| Crystal | Space group | Theory | Remark | Result |
|---|---|---|---|---|
| CdLiNaO₂ | #156 | AFQMC on cohesion (with the RPA's size correction) | - | atomisation energy per atom calculated with AFQMC 3.40 eV atom⁻¹; relative correlation contribution to the cohesive energy 45 % |
| a-SiO₂–Na₂O (67.5 mol% SiO₂, 32.5 mol% Na₂O) | - | r²SCAN+rVV10 | a learned potential made the glass | dens. 2.33 g/cm3 |